Calculated properties

1. Tl4SbAsBi2 in I-4: PBEsol volume of the unit cell 587.1 Å³, number of formula units Z 2, volume per atom 36.70 Å³
2. KMo₈O₁₂Sr in P4/m, #83: r²SCAN volume of the unit cell (22 atoms) 262.9 Å³
3. Ca₅Ga₁₈La₆O₆PdS₃₆ in P1, #1: HSE06 volume of the unit cell (72 atoms) 1592 Å³
4. AuSbTe in C2/c, #15: PET-OMat-S (machine-learned potential) volume of the unit cell (Z = 8) 660.2 Å³, volume per atom 27.51 Å³
5. BiPS₄ (bismuth tetrathiophosphate) in Ibca, #73: r²SCAN volume of the unit cell (Z = 16) 2372 Å³
6. KRbS in Pnma, #62: r²SCAN volume of the unit cell (Z = 4) 390.1 Å³
7. AlGaInP₃ in P3m1, #156: PET-MAD-S 1.6 (machine-learned potential) volume of the unit cell (6 atoms) 132.6 Å³
8. ellisite (AsS₃Tl₃) in R3m, #160: SevenNet-l3i5 (machine-learned potential) volume of the unit cell (hexagonal axes) 612.7 Å³, number of atoms in the cell 21